Sc4AsTe2Se (#10) | DFT (r2SCAN) | imaginary part of the interband dielectric function at 3 eV: 6.1 | imaginary part of the interband dielectric function at 5 eV: 8.7
Rh6Pt (#12) | DFT (r2SCAN) | imaginary part of the interband dielectric function at 3 eV: 15 | imaginary part of the interband dielectric function at 5 eV: 4.0
CaYIr4Ge4 (#123) | DFT (r2SCAN) | imaginary part of the interband dielectric function at 3 eV: 12 | imaginary part of the interband dielectric function at 5 eV: 9.3
BaLa2Ni (#160) | DFT (r2SCAN) | imaginary part of the interband dielectric function at 3 eV: 8.9 | imaginary part of the interband dielectric function at 5 eV: 2.7
Pt6BBi2 (#12) | DFT (r2SCAN) | imaginary part of the interband dielectric function at 0.5 eV: 81 | imaginary part of the interband dielectric function at 0.75 eV: 50 | imaginary part of the interband dielectric function at 1 eV: 38 | imaginary part of the interband dielectric function at 1.25 eV: 35 | imaginary part of the interband dielectric function at 1.5 eV: 37 | imaginary part of the interband dielectric function at 2 eV: 30
La2RhPt3As4 (P-4m2) | DFT (r2SCAN) | imaginary part of the interband dielectric function at 3 eV: 12 | imaginary part of the interband dielectric function at 5 eV: 8.6
Ti5Mo4In (#123) | DFT (r2SCAN) | imaginary part of the interband dielectric function at 0.5 eV: 79 | imaginary part of the interband dielectric function at 0.75 eV: 60 | imaginary part of the interband dielectric function at 1 eV: 42 | imaginary part of the interband dielectric function at 1.25 eV: 27 | imaginary part of the interband dielectric function at 1.5 eV: 24 | imaginary part of the interband dielectric function at 2 eV: 19
SmPd2Si (#62) | DFT (r2SCAN) | imaginary part of the interband dielectric function at 3 eV: 12 | imaginary part of the interband dielectric function at 5 eV: 7.6